Computed values

[PET-MAD-S 1.6 (machine-learned potential)] intermetallic YScAuAg (space group F-43m, #216): conventional cell volume = 347.6 Å³, number of formula units Z = 4
[DFT (PBEsol)] intermetallic Fe₆PtAu (space group P4/mmm, #123): conventional cell volume = 100.9 Å³, number of atoms in the cell = 8, volume per atom = 12.61 Å³
[PET-OMat-S (machine-learned potential)] intermetallic NiW (space group Pmm2, #25): conventional cell volume (Z = 3) = 80.97 Å³
[DFT (PBEsol)] potassium calcium arsenide KCaAs (space group P4/nmm, #129): conventional cell volume = 195.0 Å³, number of formula units Z = 2, volume per atom = 32.50 Å³
[r2SCAN+U] copper manganese oxide Cu₅MnO₄ (space group Immm, #71): conventional cell volume = 325.6 Å³, number of formula units Z = 2
[DFT (PBEsol)] SnGaZn₂Au₄La₂ (space group C222, #21): conventional cell volume (20 atoms) = 425.0 Å³, volume per atom = 21.25 Å³
[DFT (PBEsol)] Ga₂InAg₃Au₃Y₃ (space group Imm2, #44): conventional cell volume (24 atoms) = 466.8 Å³
[r2SCAN+rVV10] GaBr₃Cl₆ (space group R-3, #148): conventional cell volume (hexagonal axes, 30 atoms) = 795.6 Å³
[r2SCAN meta-GGA] Sb₁₂SiO₂₀ (space group I23, #197): conventional cell volume (66 atoms) = 980.1 Å³, volume per atom = 14.85 Å³
[rVV10] thiospinel manganese thiochromite: conventional cell volume = 1025 Å³, number of formula units Z = 8
[r2SCAN meta-GGA] intermetallic Rb₂NiBi₂ (space group Cmcm, #63): conventional cell volume (20 atoms) = 722.0 Å³
[HSE06+D3] Tl4In2Se5 (space group P4132): conventional cell volume = 1455 Å³, number of atoms in the cell = 44
[r2SCAN+U] ScCrF5 (space group C2/c): conventional cell volume = 414.4 Å³, number of formula units Z = 4, volume per atom = 14.80 Å³
[r2SCAN+D3(BJ)] CsTlF2 (space group P4/mmm): conventional cell volume (Z = 1) = 96.29 Å³
[r2SCAN meta-GGA] intermetallic Pd₄Ag (space group R-3m, #166): conventional cell volume (hexagonal axes) = 229.8 Å³, number of formula units Z = 3
[DFT (PBE)] intermetallic AuScZn₂ (space group Fm-3m, #225): conventional cell volume (16 atoms) = 265.2 Å³
[vdW-DF-cx] ZrO2 (space group P42/nmc): conventional cell volume = 67.31 Å³, number of atoms in the cell = 6
[DFT-LDA] vanadium chromium germanide VCr₄Ge₃ (space group I4/mcm, #140): conventional cell volume (Z = 4) = 388.8 Å³, volume per atom = 12.15 Å³
[r2SCAN meta-GGA] barium magnesium germanide Ba₃Mg₄Ge₄ (space group Immm, #71): conventional cell volume (Z = 2) = 583.4 Å³
[DFT-LDA] Fe (space group Fm-3m) (remark: doubtful): conventional cell volume (4 atoms) = 38.50 Å³
[r2SCAN meta-GGA] rubidium platinum phosphide Rb₂PtP₂ (space group Cmcm, #63): conventional cell volume = 580.8 Å³, number of formula units Z = 4
[r2SCAN meta-GGA] calcium metagermanate perovskite (space group Pnma, #62): conventional cell volume = 208.0 Å³, number of formula units Z = 4
[r2SCAN+SOC] intermetallic V₄Au (space group I4/m, #87): conventional cell volume = 139.0 Å³, number of atoms in the cell = 10
[DFT (PBE)] palladium: conventional cell volume (4 atoms) = 61.32 Å³
[r2SCAN meta-GGA] NiCeBC (space group P4/nmm, #129): conventional cell volume (Z = 2) = 100.6 Å³
[DFT (PBEsol)] zinc-blende copper(I) bromide: conventional cell volume (Z = 4) = 174.7 Å³
[HSE06 hybrid DFT] PbB₂HfSe₆ (space group R-3, #148): conventional cell volume (hexagonal axes, Z = 3) = 758.7 Å³
[PET-OMAD-S (machine-learned potential)] barium titanium zirconium oxide Ba₂TiZrO₆ (space group P4/mmm, #123): conventional cell volume (10 atoms) = 136.3 Å³, volume per atom = 13.63 Å³
[SOGGA] ordered In₀.₇₅Al₀.₂₅Sb (space group R3m, #160): conventional cell volume (hexagonal axes) = 788.9 Å³, number of atoms in the cell = 24
[r2SCAN+D4] lutetium hafnium sulfide Lu₂HfS₅ (space group C2/m, #12): conventional cell volume (64 atoms) = 1506 Å³
[PET-MAD-S 1.6 (machine-learned potential)] palladium thallium bromide PdTl₂Br₆ (space group Fm-3m, #225): conventional cell volume (Z = 4) = 1088 Å³
[MACE-MPA-0 (machine-learned potential)] LaPdGa3 (space group I-4m2): conventional cell volume (Z = 2) = 200.7 Å³, volume per atom = 20.07 Å³